Simulation summary

With r2SCAN+U+rVV10, we obtain for Li2Mn2Si2O7 (Ama2) a maximum local magnetic moment of 3.99 Bohr magnetons, a μ_0M of 0.00 T and an energy of the lowest non-ferromagnetic order relative to the ferromagnetic state of -18 meV per magnetic atom.
With a test of r2SCAN+U's magnetic order (no splitting calculated), we obtain for FeCrO4 (I41md) an average altermagnetic spin splitting (HSE06) of 0.000 eV.
Calculations on monoclinic C34H16 (P21/c, #14) (-1.5% biaxial strain in the (001) plane) with HSE06+D3 yield a calculated direct gap E_g,dir of 2.054 eV and a harmonic average of the effective mass of holes over crystal directions of 2.738 mₑ.
Calculations on hexagonal ReEuH9 (P63/mmc, #194) with r2SCAN + SOC yield a magnetic polarization J (spin only) of 0.85 T.